DFT results

Fe<sub>7</sub>Ga (I4/mmm, No. 139) by r²SCAN → redness a* less yellowness b* -0.4